Computed values

- SiTa2 (space group I4/mcm): r2SCAN energy liberated by reaction with solid Al 0.88 eV per Al atom, mass of Al taken up in step 1 relative to initial sample mass 1.4 %